FeSi2 (iron disilicide) [Fm-3m] | r²SCAN | rigidity modulus 36.5 GPa | elastic modulus (E) 101 GPa | lateral contraction ratio ν 0.39 | D_calc 4.80 g/cc | modulus of hydrostatic compression 150 GPa | universal anisotropy factor AU 0.93; vs measured: FeSi2 (Cmce): Young's modulus 205 GPa, bulk modulus 243.5 GPa; FeSi2 (β, orthorhombic, Cmce): density 4.93 g/cm³ (X-ray)
Br4OsY4 [C2/c] | r2SCAN+rVV10 | rigidity modulus 21.2 GPa | elastic modulus (E) 54.4 GPa | lateral contraction ratio ν 0.28 | D_calc 5.64 g/cc | modulus of hydrostatic compression 41.0 GPa | universal anisotropy factor AU 1.4
MgRh6Ir [Fm-3m] | r²SCAN | rigidity modulus 143 GPa | elastic modulus (E) 363 GPa | lateral contraction ratio ν 0.26 | D_calc 12.5 g/cc | modulus of hydrostatic compression 256 GPa | universal anisotropy factor AU 0.48
MnPt5Sb [P4/mmm] | r²SCAN | rigidity modulus 72.6 GPa | elastic modulus (E) 194 GPa | lateral contraction ratio ν 0.34 | D_calc 16.2 g/cc | modulus of hydrostatic compression 196 GPa | universal anisotropy factor AU 0.36
CuGa6Sr [P4/mmm] | r²SCAN | rigidity modulus 34.4 GPa | elastic modulus (E) 88.4 GPa | lateral contraction ratio ν 0.28 | D_calc 6.26 g/cc | modulus of hydrostatic compression 67.8 GPa | universal anisotropy factor AU 0.16
RuTa4 [I4/m] | r²SCAN | rigidity modulus 82 GPa | elastic modulus (E) 221 GPa
Al2SrTe4 [I422] | r²SCAN | rigidity modulus 16 GPa | elastic modulus (E) 40 GPa
SrZnCl4 [I41/a] | r2SCAN+rVV10 | rigidity modulus 16.1 GPa | elastic modulus (E) 42.6 GPa | lateral contraction ratio ν 0.32 | D_calc 3.28 g/cc | modulus of hydrostatic compression 40.2 GPa | universal anisotropy factor AU 0.17
NbFePt6 [P4/mmm] | r²SCAN | rigidity modulus 95.7 GPa | elastic modulus (E) 255 GPa | lateral contraction ratio ν 0.33 | D_calc 18 g/cc | modulus of hydrostatic compression 256 GPa | universal anisotropy factor AU 0.61
Mg5O6V [C2/m] | r2SCAN+U | rigidity modulus 129 GPa | elastic modulus (E) 309 GPa
TcPt8 [I4/mmm] | r²SCAN | rigidity modulus 80 GPa | elastic modulus (E) 217 GPa
Y2GeSi [P21/m] | r²SCAN | rigidity modulus 65.7 GPa | elastic modulus (E) 158 GPa | lateral contraction ratio ν 0.20 | D_calc 5.20 g/cc | modulus of hydrostatic compression 89.0 GPa | universal anisotropy factor AU 0.50
TmTc2 [P63/mmc] | r²SCAN | rigidity modulus 15.8 GPa | elastic modulus (E) 46.2 GPa | lateral contraction ratio ν 0.46 | D_calc 11.3 g/cc | modulus of hydrostatic compression 185 GPa | universal anisotropy factor AU 2.8
Ni4Si4V3 [Immm] | r²SCAN | rigidity modulus 102 GPa | elastic modulus (E) 255 GPa | lateral contraction ratio ν 0.26 | D_calc 6.08 g/cc | modulus of hydrostatic compression 173 GPa | universal anisotropy factor AU 0.15
Ca3Rh2Sr2 [C2/m] | r²SCAN | rigidity modulus 15.0 GPa | elastic modulus (E) 38.7 GPa | lateral contraction ratio ν 0.29 | D_calc 3.91 g/cc | modulus of hydrostatic compression 28.2 GPa | universal anisotropy factor AU 1.2
Sr(OH)Br (strontium hydroxide bromide) [C2/m] | r²SCAN | rigidity modulus 10.8 GPa | elastic modulus (E) 28.9 GPa | lateral contraction ratio ν 0.33 | D_calc 3.69 g/cc | modulus of hydrostatic compression 27.8 GPa | universal anisotropy factor AU 0.58
NaZn4P3 [R-3m] | r²SCAN | rigidity modulus 36.5 GPa | elastic modulus (E) 90.5 GPa | lateral contraction ratio ν 0.24 | D_calc 4.25 g/cc | modulus of hydrostatic compression 53.5 GPa | universal anisotropy factor AU 0.89
O15S2Sb6 [Ccc2] | r²SCAN | rigidity modulus 23.9 GPa | elastic modulus (E) 60.1 GPa | lateral contraction ratio ν 0.26 | D_calc 5.04 g/cc | modulus of hydrostatic compression 41.4 GPa | universal anisotropy factor AU 0.43
B-type yttria | r²SCAN | rigidity modulus 69.5 GPa | elastic modulus (E) 181 GPa; vs measured: Y2O3 (Ia-3): shear modulus 65 GPa; Y2O3 (cubic, Ia-3): Young's modulus 165 GPa (ceramic)
Sc5Se5Si [C2/m] | r²SCAN | rigidity modulus 50.1 GPa | elastic modulus (E) 122 GPa | lateral contraction ratio ν 0.22 | D_calc 4.44 g/cc | modulus of hydrostatic compression 72.9 GPa | universal anisotropy factor AU 0.39
Cu2O7Pr4 [C2/m] | r2SCAN+rVV10 | rigidity modulus 51 GPa | elastic modulus (E) 135 GPa
double perovskite ErO6RuSr2 | r²SCAN | rigidity modulus 76.4 GPa | elastic modulus (E) 197 GPa | lateral contraction ratio ν 0.29 | D_calc 6.64 g/cc | modulus of hydrostatic compression 155 GPa | universal anisotropy factor AU 0.27
Al5Si [Cmmm] | r²SCAN | rigidity modulus 31.5 GPa | elastic modulus (E) 84.9 GPa | lateral contraction ratio ν 0.35 | D_calc 2.91 g/cc | modulus of hydrostatic compression 91.6 GPa | universal anisotropy factor AU 0.23
La3Rh3Zn [Cmcm] | r²SCAN | rigidity modulus 11.9 GPa | elastic modulus (E) 34.0 GPa | lateral contraction ratio ν 0.43 | D_calc 8.34 g/cc | modulus of hydrostatic compression 84.9 GPa | universal anisotropy factor AU 3.6
CoIr2Tc5 [Amm2] | r²SCAN | rigidity modulus 185 GPa | elastic modulus (E) 465 GPa
SnTa3 [Pm-3n] | r²SCAN | rigidity modulus 37.6 GPa | elastic modulus (E) 106 GPa | lateral contraction ratio ν 0.41 | D_calc 14.8 g/cc | modulus of hydrostatic compression 191 GPa | universal anisotropy factor AU 2.7
ScMg5Pd4 [P4/mmm] | r²SCAN | rigidity modulus 31.5 GPa | elastic modulus (E) 83.9 GPa | lateral contraction ratio ν 0.33 | D_calc 5.72 g/cc | modulus of hydrostatic compression 82.7 GPa | universal anisotropy factor AU 3.0
MgN2Ti [R-3m] | r²SCAN | rigidity modulus 170 GPa | elastic modulus (E) 405 GPa | lateral contraction ratio ν 0.19 | D_calc 4.26 g/cc | modulus of hydrostatic compression 217 GPa | universal anisotropy factor AU 0.24
C4Hf3Ta [R-3m] | r²SCAN | rigidity modulus 212 GPa | elastic modulus (E) 504 GPa | lateral contraction ratio ν 0.19 | D_calc 13.1 g/cc | modulus of hydrostatic compression 269 GPa | universal anisotropy factor AU 0.02
filled skutterudite PrRu4Sb12 | r²SCAN | rigidity modulus 55.1 GPa | elastic modulus (E) 141 GPa | lateral contraction ratio ν 0.27 | D_calc 8.19 g/cc | modulus of hydrostatic compression 104 GPa | universal anisotropy factor AU 0.38; vs measured: bulk modulus 111 GPa (filled skutterudite)
CaNPRh [P4/nmm] | r²SCAN | rigidity modulus 77.3 GPa | elastic modulus (E) 197 GPa | lateral contraction ratio ν 0.27 | D_calc 5.24 g/cc | modulus of hydrostatic compression 143 GPa | universal anisotropy factor AU 0.40
MoO5P [P4/n] | r2SCAN+U+rVV10 | rigidity modulus 56 GPa | elastic modulus (E) 131 GPa